Calculated properties

AlScN2 (space group R3m) / DFT (PBEsol) / unit-cell volume (hexagonal axes): 295.2 Å³ / number of formula units Z: 6 / volume per atom: 12.30 Å³